Simulation summary

r2SCAN+rVV10 with HSE06 band edges gives a S vacancy in AuLaBaSeS$_2$ (Cmcm) (remark: further charges may be stable) a zero phonon line (electron capture at charge +2) of 1.68 eV, a relaxation energy (electron capture at charge +2) of 0.82 eV, a mean phonon energy (electron capture at charge +2) of 13 meV, a lower bound on the Huang Rhys factor (electron capture at charge +2) of 62.8, a classical barrier to nonradiative capture (electron capture at charge +2) of 0.22 eV and an emission peak if radiative (electron capture at charge +2) of 0.86 eV.
r2SCAN with HSE06 band edges predicts that S replacing As in BeAs$_2$ (C2/c) (site 8f at 0.17 0.06 0.93) has a zero phonon line (electron capture at charge +1) of 0.60 eV, a relaxation energy (electron capture at charge +1) of 0.15 eV, a mean phonon energy (electron capture at charge +1) of 26 meV, a lower bound on the Huang Rhys factor (electron capture at charge +1) of 5.9, a classical barrier to nonradiative capture (electron capture at charge +1) of 0.34 eV and an emission peak if radiative (electron capture at charge +1) of 0.45 eV.
r2SCAN with HSE06 band edges gives N on O's site in BaSr2O3 (P-3m1) (site 2d at 1/3 2/3 0.82) (remark: further charges may be stable) a zero phonon line (hole capture at charge -1) of 2.53 eV, a relaxation energy (hole capture at charge -1) of 0.82 eV, a mean phonon energy (hole capture at charge -1) of 36 meV, a lower bound on the Huang Rhys factor (hole capture at charge -1) of 22.6, a classical barrier to nonradiative capture (hole capture at charge -1) of 0.89 eV and an emission peak if radiative (hole capture at charge -1) of 1.71 eV.
r2SCAN with HSE06 band edges predicts that Si replacing vanadium in VTaO$_5$ (P2$_1$/c) (site 4e at 0.15 0.74 0.56) (remark: further charges may be stable) has a zero phonon line (electron capture at charge 0) of 2.67 eV, a relaxation energy (electron capture at charge 0) of 1.41 eV, a mean phonon energy (electron capture at charge 0) of 65 meV, a lower bound on the Huang Rhys factor (electron capture at charge 0) of 21.7, a classical barrier to nonradiative capture (electron capture at charge 0) of 0.28 eV and an emission peak if radiative (electron capture at charge 0) of 1.26 eV.
r2SCAN+rVV10 with HSE06 band edges predicts that N replacing O in α-Bi$_2$O$_5$Se (Aem2) (site 8d at 0.42 0.15 0.17) has a zero phonon line (electron capture at charge 0) of 2.98 eV, a relaxation energy (electron capture at charge 0) of 0.97 eV, a mean phonon energy (electron capture at charge 0) of 47 meV, a lower bound on the Huang Rhys factor (electron capture at charge 0) of 20.5, a classical barrier to nonradiative capture (electron capture at charge 0) of 1.04 eV and an emission peak if radiative (electron capture at charge 0) of 2.01 eV.
r2SCAN with HSE06 band edges gives Li replacing Mg in magnesium germanium nitride (Cm) (site 2a at 0.25 0 0.75) (remark: further charges may be stable) a zero phonon line (electron capture at charge 0) of 1.94 eV, a relaxation energy (electron capture at charge 0) of 0.58 eV, a mean phonon energy (electron capture at charge 0) of 64 meV, a lower bound on the Huang Rhys factor (electron capture at charge 0) of 9.1, a classical barrier to nonradiative capture (electron capture at charge 0) of 0.79 eV and an emission peak if radiative (electron capture at charge 0) of 1.36 eV.
r2SCAN with HSE06 band edges predicts that N on O's site in Ca3Ti2O7 (Cmc21) (site 8b at 0.08 0.04 0.24) (remark: further charges may be stable) has a zero phonon line (electron capture at charge 0) of 2.35 eV.
r2SCAN with HSE06 band edges gives As replacing Si in benitoite-type BaSi$_4$O$_9$ (site 6k at 0.45 0.03 0.25) a zero phonon line (electron capture at charge 0) of 3.13 eV, a relaxation energy (electron capture at charge 0) of 1.93 eV, a mean phonon energy (electron capture at charge 0) of 71 meV, a lower bound on the Huang Rhys factor (electron capture at charge 0) of 27.0, a classical barrier to nonradiative capture (electron capture at charge 0) of 0.19 eV and an emission peak if radiative (electron capture at charge 0) of 1.21 eV.